## Hf2TiIr3 (space group Immm)
r²SCAN results
Vzz(Ti): -2.01 ×10²¹ V/m²
EFG asymmetry (Ti): 0.79

## Zr4GeSi (space group I422), (100) biaxial strain, ε∥ = -4.5%, ε⊥ = 0
r²SCAN results
mean distance to the closest neighbouring atom: 2.686 angstrom
d_min(Si–first shell): 2.556 angstrom
maximum first-shell bond length around silicon: 2.785 angstrom

## Zn2Cr2O7 (space group C2/c)
r²SCAN+U results
elastic stiffness C11: 41.4 GPa
elastic stiffness C12: 39.4 GPa
elastic stiffness C13: 44.7 GPa
elastic stiffness C22: 155 GPa
elastic stiffness C23: 79.4 GPa
elastic stiffness C33: 150 GPa

## AgInGeTe4 (space group I-4), Ag on In's site, in the growth that favours it most
r²SCAN+rVV10 with HSE06 band edges results
remark: further charges may be stable
formation energy (charge 0, Fermi level at VBM): 1.22 eV
formation energy (charge -1, Fermi level at VBM): 1.36 eV
formation energy (charge -2, Fermi level at VBM): 1.78 eV

## TaZnAl (space group Amm2)
r²SCAN results
bare intraband plasma frequency ħω_p: 2.80 eV
minimum unscreened ħω_p over polarizations: 2.53 eV
lowest plasmon frequency: 18.15 eV
fraction of incident sunlight absorbed by an opaque specimen: 45 %
VLT (10 nm film): 20 %
spectral extent of optical hyperbolicity: 0.00 eV

## Na6CdO4 (space group P42/nmc)
r²SCAN results
remark: without LO-TO splitting
highest phonon wavenumber at q = 0 (without LO–TO splitting): 491 cm⁻¹

## C2Cl16Si6 (space group P-1)
rVV10 results
theoretical energy gap: 4.23 eV

## R3m GeTe(11-20) on P42/nmc ZrO2(001)
r²SCAN+rVV10 with HSE06 band edges results
valence band step from ZrO2 to GeTe: 4.26 eV
conduction band step from ZrO2 to GeTe: -0.729 eV

## Cu5Si2S7 (space group P1), As substituting for Si, 1 in 4
HSE results
electronic density of states near the Fermi level (within about 0.4 eV): 0.293 states/eV per atom

## Au3InAl (space group P21/m)
r²SCAN results
plasma energy: 6.70 eV
Fermi velocity vF (rms): 11.1 ×10⁵ m/s
electrical resistivity times electron MFP: 12.6 ×10⁻¹⁶ Ω m²
minimum plasma energy ħω_p: 6.26 eV
maximum plasma frequency: 7.23 eV
ρλ along the most favorable axis: 11.1 ×10⁻¹⁶ Ω m²

## Ca2YAu6 (space group C2/m)
r²SCAN results
formation energy: -0.73 eV atom⁻¹

## LaPt2Si3 (space group I4/mmm)
r²SCAN results
density of electronic states at εF: 0.58 per eV per atom

## cubic FeRh(110)/cubic BaNbO3(110) junction
r²SCAN+rVV10 results
ideal work of separation: 2.00 J m⁻²
minimum interfacial distance: 1.89 angstrom

## Zn3O(SO4)2 (space group P21/m)
HSE results
theoretical energy gap: 5.62 eV

## ScSbS (space group P4/nmm)
HSE results
lowest zone-center optical phonon frequency (negative if imaginary): 51.68 cm⁻¹

## HgPdRh2O6 (space group Cmmm)
r²SCAN results
distance between the nearest rhodium and oxygen atoms: 1.93 angstrom
distance between the nearest palladium and oxygen atoms: 2.00 angstrom
distance between the nearest mercury and oxygen atoms: 2.44 angstrom

## AgBS2 (space group I-42d)
r²SCAN results
dominant Raman mode frequency: 352 cm⁻¹
area percentage of the strongest Raman peak: 22
differential Raman cross section per unit volume of the strongest line: 220 ×10⁻⁹ per cm per sr
Raman efficiency summed over all modes: 1000 ×10⁻⁹ per cm per sr
mean optical dielectric constant: 7.04

## Au5Zn3 (space group P4/mmm), +0.5% (001) biaxial strain
PET-MAD-S 1.6 (machine-learned potential) results
volume: 16.3 Å³ per atom

## cubic Ar(111)/trigonal CaMg2N2(0001) junction
r²SCAN+rVV10 results
ideal work of separation: 0.145 J m⁻²
minimum interfacial distance: 3.21 angstrom
interface dipole potential: -0.734 eV

## Sr2RuGa3 (space group P63/mmc)
r²SCAN results
ε2 at 3 eV excluding the intraband (Drude) term: 10
ε2 at 5 eV excluding the intraband (Drude) term: 7.0

## CaHfS3 (space group Pnma), S vacancy, site 4c at 0.47 0.25 0.62, in the growth that favours it most
r²SCAN with HSE06 band edges results
remark: further charges may be stable
formation energy (charge +2, Fermi level at VBM): -1.79 eV
formation energy (charge +1, Fermi level at VBM): 0.33 eV

## Cs2CuHgBr6 (space group I4/mmm)
r²SCAN+U+rVV10 results
electron occupation of the 4p subshell per bromine atom: 5.6
bromine 4p band centre (filled states only, valence band top at zero): -1.78 eV

## CaCoIrP2 (space group I-4m2)
r²SCAN results
d ln M/d ln V: 1.85
B: 113 GPa

## BaCo2Si2O7 (space group C2/c), at 600 kelvin
r²SCAN+U results
lattice thermal conductivity (κl) along [100]: 0.88 W m⁻¹ K⁻¹
κL,b: 1.3 W m⁻¹ K⁻¹
lattice thermal conductivity along the c axis: 1.3 W m⁻¹ K⁻¹

## Mg3SnTe4 (space group I-42m)
r²SCAN+rVV10 shifted to the HSE06 gap results
theoretical excess of the optical onset over the energy gap: 0.68 eV
direct-transition absorption onset at α = 10 × 10⁴ cm⁻¹: 2.18 eV
589 nm absorption coefficient due to k-conserving transitions: 1.2 per μm
theoretical maximum power conversion efficiency of a 0.5 μm thick solar cell from direct absorption: 12.5 %

## ZrW14Mo (space group Cmmm)
r²SCAN results
Re(ε) at 633 nm: -0.53
imaginary relative permittivity (2nk) at 633 nm: 26

## CaHf4S8 (space group R-3m)
r²SCAN results
density of electronic states at εF: 0.31 per eV per atom

## Ba4Zn3Ge5 (space group P-6m2)
r²SCAN results
ε2 at 3 eV excluding the intraband (Drude) term: 10
ε2 at 5 eV excluding the intraband (Drude) term: 7.2

## Sn2B2O5 (space group P1)
r²SCAN results
B: 47.5 GPa

## LiBaSb(0001) slab (space group P63/mmc), terminated by half a plane of Ba, with LiSb beneath
r²SCAN+rVV10 results
remark: The ionisation energy lies outside the usual range, so it may be wrong
theoretical electronic band gap of the surface: 0.63 eV

## spinel zinc cobaltite
r²SCAN+U results
volume: 9.4 Å³ per atom

## Cs6H2Br3F (space group C2/m)
HSE results
theoretical energy gap: 4.24 eV